{"formula": "LaMg2Ni9", "sg": "R-3m", "xc": "r2SCAN, quasi-harmonic to first order, at constant pressure, with the electrons' part, if any", "constant-pressure heat capacity Cp at 300 K computed with the r2SCAN functional [J/(mol K)]": 290}
{"formula": "La3AsP2", "sg": "I4/mmm", "xc": "r2SCAN+rVV10", "energy above the convex hull [meV per atom]": 5, "cohesive energy of the solid [eV per atom]": 5.63, "DOS(EF) [per eV per atom]": 0.019, "bare electronic specific heat coefficient γ [mJ/(mol K²)]": 0.24, "volumetric mass density [g/cm3]": 5.42}
{"formula": "SrLaZn2Si2", "sg": "P-3m1", "xc": "r²SCAN", "energy above the convex hull [meV per atom]": 0.0, "cohesive energy of the solid [eV per atom]": 3.63, "DOS(EF) [per eV per atom]": 0.41, "bare electronic specific heat coefficient γ [mJ/(mol K²)]": 5.76, "volumetric mass density [g/cm3]": 4.93}
{"formula": "Au3Sb", "sg": "Cmcm", "xc": "r²SCAN", "energy above the convex hull [meV per atom]": 116, "cohesive energy of the solid [eV per atom]": 3.11, "DOS(EF) [per eV per atom]": 0.29, "bare electronic specific heat coefficient γ [mJ/(mol K²)]": 2.68, "volumetric mass density [g/cm3]": 14.93, "energy of formation including the spin-orbit interaction [eV per atom]": 0.108}
{"formula": "NaSn4Se5", "sg": "I4/m", "xc": "r2SCAN+rVV10, harmonic", "upper-to-lower edge frequency ratio of the lowest phonon band gap (r2SCAN, 1 if no gap)": 1.13, "phonon zero-point energy computed with the r2SCAN functional [meV per atom]": 18.2, "S_vib(298 K, r2SCAN) [J/(mol K)]": 459}
{"formula": "Ca2PdGe", "sg": "P21/m", "xc": "r²SCAN", "energy above the convex hull [meV per atom]": 54, "cohesive energy of the solid [eV per atom]": 3.77, "DOS(EF) [per eV per atom]": 0.25, "bare electronic specific heat coefficient γ [mJ/(mol K²)]": 2.36, "volumetric mass density [g/cm3]": 4.32}
{"formula": "LiAc2PdO6", "sg": "P21/c", "xc": "r²SCAN", "energy above the convex hull [meV per atom]": 0.0, "cohesive energy of the solid [eV per atom]": 5.36, "DOS(EF) [per eV per atom]": 0.64, "bare electronic specific heat coefficient γ [mJ/(mol K²)]": 15.0, "volumetric mass density [g/cm3]": 8.76, "energy of formation including the spin-orbit interaction [eV per atom]": -2.383}
{"formula": "La6FeBi2", "sg": "P-62m", "case": "at the lattice parameters of Y6FeBi2", "xc": "PBEsol+DMFT", "coefficient of the T-linear term in the electronic heat capacity [mJ/(mol K²)]": 40.941}
{"formula": "IrSe2F", "sg": "R3m", "xc": "r2SCAN+rVV10", "CV,m at 50 K [J/(mol K)]": 25.2, "CV,m at 100 K [J/(mol K)]": 56.8, "CV,m at 200 K [J/(mol K)]": 82.4, "CV,m at 298 K [J/(mol K)]": 90.4, "CV,m at 600 K [J/(mol K)]": 97.2, "CV,m at 1000 K [J/(mol K)]": 98.8}
{"formula": "WC-type MoN", "sg": "P-6m2", "xc": "PBEsol", "entropy S at T = 298.15 K [J/(mol K)]": 37.32}
{"formula": "TiIr2In", "sg": "P4/mmm", "case": "at the lattice parameters of ScIr2In", "xc": "PBEsol+DMFT", "coefficient of the T-linear term in the electronic heat capacity [mJ/(mol K²)]": 6.464}
{"formula": "anti-rutile dititanium nitride (Ti2N)", "xc": "PBEsol+DMFT", "coefficient of the T-linear term in the electronic heat capacity [mJ/(mol K²)]": 4.275}
{"formula": "Sr2(O2)F2", "sg": "C2/m", "xc": "r²SCAN", "CV,m at 50 K [J/(mol K)]": 24.0, "CV,m at 100 K [J/(mol K)]": 70.8, "CV,m at 200 K [J/(mol K)]": 115.2, "CV,m at 298 K [J/(mol K)]": 130.2, "CV,m at 600 K [J/(mol K)]": 143.4, "CV,m at 1000 K [J/(mol K)]": 147.6}
{"formula": "Sr2MnRh3Sb4", "sg": "P-4m2", "xc": "r²SCAN", "energy above the convex hull [meV per atom]": 54, "cohesive energy of the solid [eV per atom]": 4.06, "DOS(EF) [per eV per atom]": 0.52, "bare electronic specific heat coefficient γ [mJ/(mol K²)]": 12.2, "volumetric mass density [g/cm3]": 7.50, "energy of formation including the spin-orbit interaction [eV per atom]": -0.727}
{"formula": "KHg2F5", "sg": "P21/c", "case": "element: F", "xc": "r2SCAN, harmonic", "upper-to-lower edge frequency ratio of the lowest phonon band gap (r2SCAN, 1 if no gap)": 1.03, "phonon zero-point energy computed with the r2SCAN functional [meV per atom]": 33.6, "S_vib(298 K, r2SCAN) [J/(mol K)]": 269.6, "r2SCAN F phonon band center [1/cm]": 225, "fluorine mean force constant ⟨F⟩ calculated with r2SCAN [N/m]": 65, "r2SCAN rms vibrational amplitude of F per Cartesian direction at 0 K [angstrom]": 0.0702}
{"formula": "Ni4Al", "sg": "I4/m", "xc": "PBEsol+DMFT", "coefficient of the T-linear term in the electronic heat capacity [mJ/(mol K²)]": 17.180}
{"formula": "ordered TiSb0.5P0.5", "sg": "P63/mmc", "case": "at the lattice parameters of Zr2SbP", "xc": "PBEsol+DMFT", "coefficient of the T-linear term in the electronic heat capacity [mJ/(mol K²)]": 2.828}
{"formula": "CaPd6Al4", "sg": "P-6m2", "xc": "r²SCAN", "energy above the convex hull [meV per atom]": 15, "cohesive energy of the solid [eV per atom]": 4.60, "DOS(EF) [per eV per atom]": 0.29, "bare electronic specific heat coefficient γ [mJ/(mol K²)]": 7.5, "volumetric mass density [g/cm3]": 7.34}
{"formula": "SrMgAl2", "sg": "Cmcm", "xc": "r²SCAN", "energy above the convex hull [meV per atom]": 74, "cohesive energy of the solid [eV per atom]": 2.83, "DOS(EF) [per eV per atom]": 0.39, "bare electronic specific heat coefficient γ [mJ/(mol K²)]": 3.68, "volumetric mass density [g/cm3]": 2.75}
{"formula": "bct triiron boride (Fe3B)", "xc": "r²SCAN", "energy above the convex hull [meV per atom]": 38, "cohesive energy of the solid [eV per atom]": 5.19, "DOS(EF) [per eV per atom]": 0.50, "bare electronic specific heat coefficient γ [mJ/(mol K²)]": 4.72, "volumetric mass density [g/cm3]": 7.50, "measured": "density 7.3 g/cm³ (tetragonal)"}
{"formula": "Ce3Al", "sg": "P21/m", "xc": "r²SCAN", "energy above the convex hull [meV per atom]": 10, "cohesive energy of the solid [eV per atom]": 4.10, "DOS(EF) [per eV per atom]": 1.78, "bare electronic specific heat coefficient γ [mJ/(mol K²)]": 16.76, "volumetric mass density [g/cm3]": 7.04, "measured": "Ce3Al (hexagonal, P63/mmc): density 6.342 g/cm³ (X-ray density); Ce3Al (α, Ni3Sn type, P63/mmc): Sommerfeld coefficient 255.2 mJ/(mol K²) (high-temperature value, above magnetic order, specific heat)"}
{"formula": "Na2FeIrO6", "sg": "Cm", "xc": "r2SCAN+U", "energy above the convex hull [meV per atom]": 43, "DOS(EF) [per eV per atom]": 0.39, "bare electronic specific heat coefficient γ [mJ/(mol K²)]": 9.2, "volumetric mass density [g/cm3]": 5.92, "energy of formation including the spin-orbit interaction [eV per atom]": -1.346}
{"formula": "LaPd4In2", "sg": "I4/mmm", "xc": "r²SCAN", "energy above the convex hull [meV per atom]": 0.0, "cohesive energy of the solid [eV per atom]": 4.34, "DOS(EF) [per eV per atom]": 0.44, "bare electronic specific heat coefficient γ [mJ/(mol K²)]": 7.21, "volumetric mass density [g/cm3]": 9.78}
{"formula": "ordered Zr0.2Ti0.8C", "sg": "R-3m", "xc": "r2SCAN, quasi-harmonic to first order, at constant pressure, with the electrons' part, if any", "constant-pressure heat capacity Cp at 300 K computed with the r2SCAN functional [J/(mol K)]": 36.0}
{"formula": "LiAcIr2Ga2", "sg": "P-3m1", "xc": "r²SCAN", "energy above the convex hull [meV per atom]": 0.0, "cohesive energy of the solid [eV per atom]": 4.86, "DOS(EF) [per eV per atom]": 0.33, "bare electronic specific heat coefficient γ [mJ/(mol K²)]": 4.68, "volumetric mass density [g/cm3]": 10.96, "energy of formation including the spin-orbit interaction [eV per atom]": -0.671}
{"formula": "Ba2CuGa", "sg": "P21/m", "xc": "r²SCAN", "energy above the convex hull [meV per atom]": 26, "cohesive energy of the solid [eV per atom]": 2.94, "DOS(EF) [per eV per atom]": 0.58, "bare electronic specific heat coefficient γ [mJ/(mol K²)]": 5.48, "volumetric mass density [g/cm3]": 5.15}
{"formula": "Sr3ScCrO6", "sg": "R-3c", "xc": "r2SCAN+U", "vibrational entropy at 50 K [J/(mol K)]": 11, "vibrational entropy at 100 K [J/(mol K)]": 53, "vibrational entropy at 200 K [J/(mol K)]": 148, "vibrational entropy at 298 K [J/(mol K)]": 230, "vibrational entropy at 600 K [J/(mol K)]": 400, "vibrational entropy at 1000 K [J/(mol K)]": 536}
{"formula": "Ca2CuAg", "sg": "P4/mmm", "xc": "r²SCAN", "energy above the convex hull [meV per atom]": 78, "cohesive energy of the solid [eV per atom]": 2.86, "DOS(EF) [per eV per atom]": 0.76, "bare electronic specific heat coefficient γ [mJ/(mol K²)]": 7.20, "volumetric mass density [g/cm3]": 4.44}
{"formula": "Nb2Pt3", "sg": "Immm", "xc": "PBEsol+DMFT", "coefficient of the T-linear term in the electronic heat capacity [mJ/(mol K²)]": 7.220}
{"formula": "Mo2CoNi(100)", "sg": "I4/mmm", "case": "3.7 Å slab", "xc": "PBEsol+DMFT", "coefficient of the T-linear term in the electronic heat capacity [mJ/(mol K²)]": 11.428}
{"formula": "NbAu4Zn", "sg": "P4/mmm", "xc": "r²SCAN", "energy above the convex hull [meV per atom]": 9, "cohesive energy of the solid [eV per atom]": 3.76, "DOS(EF) [per eV per atom]": 0.47, "bare electronic specific heat coefficient γ [mJ/(mol K²)]": 6.60, "volumetric mass density [g/cm3]": 15.52, "energy of formation including the spin-orbit interaction [eV per atom]": -0.179}
{"formula": "V2MoRh3", "sg": "P4/mmm", "xc": "r²SCAN", "energy above the convex hull [meV per atom]": 35, "cohesive energy of the solid [eV per atom]": 5.54, "DOS(EF) [per eV per atom]": 0.91, "bare electronic specific heat coefficient γ [mJ/(mol K²)]": 12.84, "volumetric mass density [g/cm3]": 10.19}